First-principles data

Li4TaNb3O12 in R3; r²SCAN; S11 + S12 at 0 K: 4.47 1/TPa; compliance coefficient S13 (0 K): -1.25 1/TPa; compliance coefficient S33 (0 K): 4.80 1/TPa
olivine-type Mg2Se4Si; r²SCAN; compliance coefficient S11 (0 K): 16.5 1/TPa; compliance coefficient S22 (0 K): 16.9 1/TPa; compliance coefficient S33 (0 K): 9.27 1/TPa; compliance coefficient S12 (0 K): -6.38 1/TPa; compliance coefficient S13 (0 K): -2.20 1/TPa; compliance coefficient S23 (0 K): -2.23 1/TPa